Calculations on BiMnWO6 in Cc with r2SCAN+U yield a zz component of the Bi electric-field-gradient tensor in its principal axis system of -16.0 ×10²¹ V/m², an asymmetry parameter of the electric field gradient at Bi of 0.34, a Bi quadrupolar coupling magnitude of 164 MHz, a highest ν_NQR(Bi) of 27.0 MHz, a zz component of the Mn electric-field-gradient tensor in its principal axis system of -3.42 ×10²¹ V/m² and an asymmetry parameter of the electric field gradient at Mn of 0.65. With r2SCAN+rVV10, we obtain for Y2Te in C2/m a zz component of the Te electric-field-gradient tensor in its principal axis system of 9.21 ×10²¹ V/m². Calculations on Ti8In4BN3 in P-3m1 with r²SCAN yield a zz component of the B electric-field-gradient tensor in its principal axis system of 0.12 ×10²¹ V/m², an asymmetry parameter of the electric field gradient at B of 0.00, a B quadrupolar coupling magnitude of 0.114 MHz and a highest ν_NQR(B) of 0.057 MHz. Calculations on SrPd2Pt in R-3m with r²SCAN yield a zz component of the Pd electric-field-gradient tensor in its principal axis system of -7.14 ×10²¹ V/m², a Pd quadrupolar coupling magnitude of 114 MHz and a highest ν_NQR(Pd) of 34.0 MHz. Calculations on TaIrSe4 in Cm with r2SCAN+rVV10 yield a zz component of the Ta electric-field-gradient tensor in its principal axis system of -20.3 ×10²¹ V/m², an asymmetry parameter of the electric field gradient at Ta of 0.26, a Ta quadrupolar coupling magnitude of 1553 MHz and a highest ν_NQR(Ta) of 330 MHz. With r²SCAN, we obtain for YTiB4 in P6/mmm a zz component of the Y electric-field-gradient tensor in its principal axis system of -2.22 ×10²¹ V/m², an asymmetry parameter of the electric field gradient at Y of 0.00, a zz component of the Ti electric-field-gradient tensor in its principal axis system of 1.25 ×10²¹ V/m², an asymmetry parameter of the electric field gradient at Ti of 0.00, a Ti quadrupolar coupling magnitude of 7.47 MHz and a highest ν_NQR(Ti) of 1.60 MHz. Calculations on BaSn2Sb2 in R-3m with r2SCAN+rVV10 yield a zz component of the Ba electric-field-gradient tensor in its principal axis system of -1.41 ×10²¹ V/m², an asymmetry parameter of the electric field gradient at Ba of 0.00, a Ba quadrupolar coupling magnitude of 8.07 MHz, a highest ν_NQR(Ba) of 4.04 MHz, a zz component of the Sn electric-field-gradient tensor in its principal axis system of -3.52 ×10²¹ V/m² and an asymmetry parameter of the electric field gradient at Sn of 0.00. With r²SCAN, we obtain for MnRh3Ga4 in P4/mmm a zz component of the Mn electric-field-gradient tensor in its principal axis system of 3.08 ×10²¹ V/m², an asymmetry parameter of the electric field gradient at Mn of 0.00, a Mn quadrupolar coupling magnitude of 24.6 MHz and a highest ν_NQR(Mn) of 7.38 MHz. With r²SCAN, we obtain for Sc2Mn2Ge2C in C2/m a zz component of the Sc electric-field-gradient tensor in its principal axis system of 1.66 ×10²¹ V/m², an asymmetry parameter of the electric field gradient at Sc of 0.83, a Sc quadrupolar coupling magnitude of 8.83 MHz, a highest ν_NQR(Sc) of 1.75 MHz, a zz component of the Mn electric-field-gradient tensor in its principal axis system of -5.00 ×10²¹ V/m² and an asymmetry parameter of the electric field gradient at Mn of 0.15. With r²SCAN, we obtain for MgZnGa2 in P4/mmm a zz component of the Mg electric-field-gradient tensor in its principal axis system of 0.04 ×10²¹ V/m², an asymmetry parameter of the electric field gradient at Mg of 0.00, a Mg quadrupolar coupling magnitude of 0.209 MHz, a highest ν_NQR(Mg) of 0.063 MHz, a zz component of the Ga electric-field-gradient tensor in its principal axis system of 2.38 ×10²¹ V/m² and an asymmetry parameter of the electric field gradient at Ga of 0.21. With r²SCAN, we obtain for RhIr2Te6 in C2/m a zz component of the Rh electric-field-gradient tensor in its principal axis system of 2.13 ×10²¹ V/m² and an asymmetry parameter of the electric field gradient at Rh of 0.73. Calculations on CaScTaIr2 in I-4m2 with r²SCAN yield a zz component of the Ca electric-field-gradient tensor in its principal axis system of 1.15 ×10²¹ V/m², an asymmetry parameter of the electric field gradient at Ca of 0.00, a Ca quadrupolar coupling magnitude of 1.14 MHz, a highest ν_NQR(Ca) of 0.244 MHz, a zz component of the Sc electric-field-gradient tensor in its principal axis system of 3.89 ×10²¹ V/m² and an asymmetry parameter of the electric field gradient at Sc of 0.00. With r²SCAN, we obtain for EuGe in Cmcm a zz component of the Eu electric-field-gradient tensor in its principal axis system of -3.44 ×10²¹ V/m², an asymmetry parameter of the electric field gradient at Eu of 0.30, a Eu quadrupolar coupling magnitude of 75.0 MHz, a highest ν_NQR(Eu) of 22.1 MHz, a zz component of the Ge electric-field-gradient tensor in its principal axis system of -10.9 ×10²¹ V/m² and an asymmetry parameter of the electric field gradient at Ge of 0.62. With r2SCAN+rVV10, we obtain for ZrSnSe4 in Cmc21 a zz component of the Zr electric-field-gradient tensor in its principal axis system of -2.29 ×10²¹ V/m², an asymmetry parameter of the electric field gradient at Zr of 0.61, a Zr quadrupolar coupling magnitude of 9.73 MHz, a highest ν_NQR(Zr) of 2.75 MHz, a zz component of the Sn electric-field-gradient tensor in its principal axis system of -22.1 ×10²¹ V/m² and an asymmetry parameter of the electric field gradient at Sn of 0.26. With r²SCAN, we obtain for V4CNS2 in P-3m1 a zz component of the C electric-field-gradient tensor in its principal axis system of 0.55 ×10²¹ V/m², an asymmetry parameter of the electric field gradient at C of 0.00, a zz component of the N electric-field-gradient tensor in its principal axis system of -0.04 ×10²¹ V/m², a zz component of the S electric-field-gradient tensor in its principal axis system of 2.87 ×10²¹ V/m², an asymmetry parameter of the electric field gradient at S of 0.00 and a S quadrupolar coupling magnitude of 4.81 MHz. Calculations on YSc4O in Cmcm with r²SCAN yield a zz component of the Y electric-field-gradient tensor in its principal axis system of 4.57 ×10²¹ V/m², an asymmetry parameter of the electric field gradient at Y of 0.42, a zz component of the O electric-field-gradient tensor in its principal axis system of 2.68 ×10²¹ V/m², an asymmetry parameter of the electric field gradient at O of 0.53, an O quadrupolar coupling magnitude of 1.66 MHz and a highest ν_NQR(O) of 0.473 MHz. With r²SCAN, we obtain for Zr3Cu4Si6 in I4/mmm a zz component of the Cu electric-field-gradient tensor in its principal axis system of -0.97 ×10²¹ V/m², an asymmetry parameter of the electric field gradient at Cu of 0.19, a Cu quadrupolar coupling magnitude of 5.15 MHz and a highest ν_NQR(Cu) of 2.59 MHz. With r2SCAN+rVV10, we obtain for HfSe2Cl12 in Fdd2 a zz component of the Hf electric-field-gradient tensor in its principal axis system of -1.53 ×10²¹ V/m², an asymmetry parameter of the electric field gradient at Hf of 0.25, a Hf quadrupolar coupling magnitude of 125 MHz, a highest ν_NQR(Hf) of 26.6 MHz, a zz component of the Se electric-field-gradient tensor in its principal axis system of -15.4 ×10²¹ V/m² and an asymmetry parameter of the electric field gradient at Se of 0.06. With r²SCAN, we obtain for Nb6BiSb in Pm-3 a zz component of the Nb electric-field-gradient tensor in its principal axis system of -1.44 ×10²¹ V/m², an asymmetry parameter of the electric field gradient at Nb of 0.10, a Nb quadrupolar coupling magnitude of 11.1 MHz, a highest ν_NQR(Nb) of 1.85 MHz, a zz component of the Bi electric-field-gradient tensor in its principal axis system of 0.00 ×10²¹ V/m² and a zz component of the Sb electric-field-gradient tensor in its principal axis system of 0.00 ×10²¹ V/m². Calculations on Sr3In2Sn4 in C2/m with r²SCAN yield a zz component of the In electric-field-gradient tensor in its principal axis system of 5.97 ×10²¹ V/m², an asymmetry parameter of the electric field gradient at In of 0.31, an In quadrupolar coupling magnitude of 111 MHz and a highest ν_NQR(In) of 18.4 MHz. With r2SCAN+U, we obtain for KTlNiF6 in P-31c a zz component of the K electric-field-gradient tensor in its principal axis system of -0.88 ×10²¹ V/m², an asymmetry parameter of the electric field gradient at K of 0.00, a K quadrupolar coupling magnitude of 1.29 MHz, a highest ν_NQR(K) of 0.644 MHz, a zz component of the Tl electric-field-gradient tensor in its principal axis system of 12.1 ×10²¹ V/m² and an asymmetry parameter of the electric field gradient at Tl of 0.00. Calculations on KMgCoCl6 in P312 with r2SCAN+U+rVV10 yield a zz component of the Cl electric-field-gradient tensor in its principal axis system of 16.4 ×10²¹ V/m², an asymmetry parameter of the electric field gradient at Cl of 0.50, a Cl quadrupolar coupling magnitude of 32.3 MHz and a highest ν_NQR(Cl) of 16.8 MHz. With r²SCAN, we obtain for MnNi5 in Cm a zz component of the Mn electric-field-gradient tensor in its principal axis system of 0.84 ×10²¹ V/m², an asymmetry parameter of the electric field gradient at Mn of 0.13, a Mn quadrupolar coupling magnitude of 6.69 MHz and a highest ν_NQR(Mn) of 2.00 MHz. With r²SCAN, we obtain for NiPt6Ge in Fmmm a zz component of the Ni electric-field-gradient tensor in its principal axis system of 1.76 ×10²¹ V/m², an asymmetry parameter of the electric field gradient at Ni of 0.64, a Ni quadrupolar coupling magnitude of 6.90 MHz, a highest ν_NQR(Ni) of 3.68 MHz, a zz component of the Ge electric-field-gradient tensor in its principal axis system of -2.82 ×10²¹ V/m² and an asymmetry parameter of the electric field gradient at Ge of 0.49.